Simulation summary

Crystal, Symmetry, Theory, Result
monoclinic Ag4In2Y3, C2/m, r2SCAN meta-GGA, resistivity times mean free path along worst axis 25.2 ×10⁻¹⁶ Ω m²
orthorhombic Co3Ga5Zr2, Ibam, r2SCAN meta-GGA, resistivity times mean free path along worst axis 47.7 ×10⁻¹⁶ Ω m²; spin polarisation of current 52 %